Simulation summary

DFT (r2SCAN) run on VSn2PtS7Te (Cm) finished: mean distance from Sn to its 6 nearest neighbours = 2.642 Å, mean distance from V to its 6 nearest neighbours = 2.485 Å